First-principles data

| Crystal | Symmetry | Functional | Remark | Result |
|---|---|---|---|---|
| N6 Nb1 Ta1 Zn4 | Cm | r²SCAN+D3(BJ)-ATM | - | volume of the unit cell 299.4 Å³; number of formula units Z 2 |
| MgGeV2O8 | C2/m | HSE06 | - | unit cell volume (48 atoms) 562.6 Å³ |
| Ni₃Pb₂Se₂ shandite | - | r²SCAN | - | unit cell volume (hexagonal axes, Z = 3) 397.1 Å³; volume per atom 18.91 Å³ |
| Ac1 Cs2 La1 S4 | P2/m | r²SCAN | - | unit-cell volume (Z = 1) 272.8 Å³ |
| Ag1 In1 Ir1 Mg1 | P4₂/mmc | MACE-MPA-0 (machine-learned potential) | - | volume of the unit cell (8 atoms) 139.0 Å³ |
| Ba2 Mn1 O4 | I4/mmm | PET-OMat-S (machine-learned potential) | not the ground state | volume of the unit cell 216.9 Å³; number of formula units Z 2 |
| Cd1 F3 H1 Mg1 | Cmcm | PET-OMat-S (machine-learned potential) | - | unit-cell volume 314.2 Å³; number of formula units Z 4 |
| rutile-type IrO₂ | - | PBE | - | unit-cell volume (Z = 2) 65.74 Å³; volume per atom 10.96 Å³ |
| Si3 Sn1 | R3m | GFN1-xTB (tight binding) | - | cell volume V (hexagonal axes) 584.8 Å³; number of atoms in the cell 24; volume per atom 24.37 Å³ |
| NaCl-type CsH | - | PBE | - | volume of the unit cell (Z = 4) 266.7 Å³ |
| Pb1 Se3 Sr2 | P3̄m1 | vdW-DF-cx | - | cell volume V 180.6 Å³; number of atoms in the cell 6; volume per atom 30.10 Å³ |
| Ba1 Ge2 Ir2 | I4/mmm | PBEsol | - | volume of the unit cell 204.2 Å³; number of formula units Z 2; volume per atom 20.42 Å³ |
| Al1 N6 P2 Ta1 | C2/c | r²SCAN | - | unit cell volume (40 atoms) 390.8 Å³; volume per atom 9.770 Å³ |
| ZnInPO | Pmc21 | r²SCAN | - | conventional cell volume (Z = 2) 142.0 Å³ |
| Ag5 Li7 S6 | C2 | r²SCAN+rVV10 | - | volume of the unit cell (Z = 2) 622.8 Å³ |
| Mg1 Te2 Zn1 | R3m | LDA | - | volume of the unit cell (hexagonal axes) 352.6 Å³; number of formula units Z 3 |